Simulation summary

According to r²SCAN, the neutral Zn vacancy (V_Zn) in EuZn₅ [P6/mmm, #191] (2c position, (x, y, z) = (1/3, 2/3, 0), zinc-rich regime) has a formation energy before geometry optimization of 0.98 eV and a change in net magnetic moment of 0.1 μB.
According to r2SCAN+rVV10, the neutral In vacancy (V_In) in InSbSe₂ [R3̄m, #166] (In-rich growth conditions) has a formation energy before geometry optimization of 0.37 eV.
At the r²SCAN level, the neutral W vacancy (V_W) in kiddcreekite Cu₆SnWS₈ (W-rich growth conditions) shows a formation energy before geometry optimization of 5.18 eV and a change in net magnetic moment of 0.0 μB.
At the r²SCAN level, a neutral Ti vacancy in Ti2Sn3 [Cmce] (site 8f at 0 0.08 0.55, Ti-rich) shows a formation energy before geometry optimization of 2.24 eV.
According to r2SCAN+rVV10, a neutral As vacancy in CuPt-ordered In2AsP [R3m] (As-rich) has a formation energy before geometry optimization of 2.94 eV.
According to r²SCAN, the neutral La vacancy (V_La) in La₃BiO₆ [R3̄, #148] (La-rich growth conditions) has a formation energy before geometry optimization of 13.51 eV and a change in net magnetic moment of 1 μB.
According to r²SCAN, the neutral O vacancy (V_O) in Ba₂WO₅ [Pnma, #62] (Wyckoff 4a, (x, y, z) = (0, 0, 0), O-rich chemical potentials) has a formation energy before geometry optimization of 6.07 eV and a change in net magnetic moment of 0.0 μB.
At the r²SCAN level, the neutral Si vacancy (V_Si) in Ru₅Si₃ [Pbam, #55] (4h site at (0.13, 0.86, 0.5), Si-rich conditions) (remark: ends as Ru on Si's site beside a vacancy of Ru) shows a formation energy before geometry optimization of 4.18 eV and a change in net magnetic moment of 0.0 μB.